[r2SCAN+rVV10] La(001) on Sn-ended SrSnO3(010) (orthorhombic perovskite structure) (remark: the interface didn't stay intact): interfacial separation = -1.09 Å
[r2SCAN+rVV10] Au (001)/K-terminated KMgF3 (001) stack: interfacial separation = 2.92 Å
[r2SCAN+rVV10] Zn (0001)/MgWO4 (010) stack: interfacial separation = 2.69 Å
[r2SCAN+rVV10] Sc (0001)/TiC (110) stack: interfacial separation = 1.80 Å
[r2SCAN+rVV10] Cu (111)/TiO2-terminated SrTiO3 (001) stack: interfacial separation = 2.28 Å
[r2SCAN+rVV10] Pt(001) on K-ended KMgF3(001) (cubic perovskite structure): interfacial separation = 2.90 Å
[r2SCAN+rVV10] Rh (001)/baddeleyite-structured ZrO2 (001) stack: interfacial separation = 1.55 Å
[r2SCAN+rVV10] Ru (0001)/Ta2O5 (110) stack: interfacial separation = 2.11 Å
[r2SCAN+rVV10] Pt (111)/Zr-terminated SrZrO3 (101) stack: interfacial separation = 2.09 Å
[r2SCAN+rVV10] Sb(0001) on CaTiO3(100) (orthorhombic perovskite structure): interfacial separation = 2.68 Å
[r2SCAN+rVV10] NbN (100)–1L MoTe2 interface: interfacial spacing = 2.94 Å, contact work function = 3.13 eV, vacuum-level shift ΔE_vac upon sheet adsorption = 0.801 eV
[r2SCAN+rVV10] Cu3Au (111)/SrF2 (111) stack: interfacial separation = 2.37 Å
[r2SCAN+rVV10] Pd (111)/ZnAl2O4 (001) stack: interfacial separation = 2.35 Å
[r2SCAN+rVV10] Pd(111) on LaPO4(010) (monazite structure): interfacial separation = 1.94 Å
[r2SCAN+rVV10] Ce (001)/BP (110) stack: interfacial separation = 2.13 Å
[r2SCAN+rVV10] Tl (0001)/baddeleyite-structured ZrO2 (111) stack: interfacial separation = 2.41 Å
[r2SCAN+rVV10] Pb (111)/LaScO3 (010) stack: interfacial separation = 2.14 Å
[r2SCAN+rVV10] RuAl(110) on TiSi2(010) (C54 structure): interfacial separation = 2.05 Å
[r2SCAN+rVV10] Au (111)/BaSO4 (001) stack: interfacial separation = 2.50 Å
[r2SCAN+rVV10] Co(0001) on LaAlO3(11−20) (rhombohedral perovskite structure): interfacial separation = 1.64 Å
[r2SCAN+rVV10] Co (0001)/ZrSiO4 (100) stack: interfacial separation = 1.83 Å
[r2SCAN+rVV10] Co (0001)/SnO2-terminated BaSnO3 (001) stack: interfacial separation = 1.87 Å
[r2SCAN+rVV10] Sb(0001) on MgSiN2(010) (β-NaFeO2 structure): interfacial separation = 2.55 Å
[r2SCAN+rVV10] Os (0001)/ZrO2-terminated BaZrO3 (001) stack: interfacial separation = 2.24 Å
[r2SCAN+rVV10] Ru (0001)/YAlO3 (100) stack: interfacial separation = 2.07 Å
[r2SCAN+rVV10] Ir(111) on PbF2(111) (fluorite structure): interfacial separation = 2.11 Å
[r2SCAN+rVV10] Fe (110)/HfC (110) stack: interfacial separation = 1.90 Å
[r2SCAN+rVV10] Pt (111)/Ca-terminated CaZrO3 (010) stack: interfacial separation = 2.33 Å
[r2SCAN+rVV10] W(110) on ZrO2(210) (polar orthorhombic hafnia structure): interfacial separation = 1.88 Å